Computed values

Task: estimate the r²SCAN+U+rVV10 result for tetragonal NiCl2F2 (P4/mbm).
Answer: distance to the convex hull 292 meV/atom and density 3.31 g/cc

Q: What does r2SCAN meta-GGA give for trigonal Rb3AgBe2F8 (P-3m1)?
A: The distance to the convex hull is 11 meV/atom, the cohesion energy is 4.43 eV/atom and the density is 4.02 g/cc.

Task: estimate the r2SCAN meta-GGA result for tetragonal Y2MoO6 (I41/acd).
Answer: distance to the convex hull 18 meV/atom, cohesion energy 6.63 eV/atom and density 5.30 g/cc

Q: What does r2SCAN meta-GGA give for trigonal MgAlNpO6 (P-31c)?
A: The distance to the convex hull is 140 meV/atom, the cohesion energy is 5.77 eV/atom, the density is 6.30 g/cc and the formation energy with SOC is -2.851 eV/atom.